Computed values

We ran r²SCAN on RhSn2 (I4/mcm) and found that its lattice vibrational entropy at 50 K is 15.9 J/(mol K), its lattice vibrational entropy at 100 K is 47.7 J/(mol K), its lattice vibrational entropy at 200 K is 93.0 J/(mol K), its lattice vibrational entropy at 298 K is 121.5 J/(mol K), its lattice vibrational entropy at 600 K is 172.8 J/(mol K) and its lattice vibrational entropy at 1000 K is 210.9 J/(mol K).
We ran r²SCAN on Ag2MgGeS4 (Pmn21) and found that its lattice vibrational entropy at 50 K is 47.2 J/(mol K), its lattice vibrational entropy at 100 K is 106.4 J/(mol K), its lattice vibrational entropy at 200 K is 202.4 J/(mol K), its lattice vibrational entropy at 298 K is 271.2 J/(mol K), its lattice vibrational entropy at 600 K is 403.2 J/(mol K) and its lattice vibrational entropy at 1000 K is 504.0 J/(mol K).
We ran r2SCAN+U on cubic Ca3Ge3Mo2O12 (No. 230) and found that its lattice vibrational entropy at 50 K is 14 J/(mol K), its lattice vibrational entropy at 100 K is 74 J/(mol K), its lattice vibrational entropy at 200 K is 226 J/(mol K), its lattice vibrational entropy at 298 K is 360 J/(mol K), its lattice vibrational entropy at 600 K is 656 J/(mol K) and its lattice vibrational entropy at 1000 K is 898 J/(mol K).
We ran r²SCAN on monoclinic RuSi (No. 12) and found that its lattice vibrational entropy at 50 K is 2.0 J/(mol K), its lattice vibrational entropy at 100 K is 10.8 J/(mol K), its lattice vibrational entropy at 200 K is 31.8 J/(mol K), its lattice vibrational entropy at 298 K is 48.4 J/(mol K), its lattice vibrational entropy at 600 K is 81.0 J/(mol K) and its lattice vibrational entropy at 1000 K is 106.0 J/(mol K).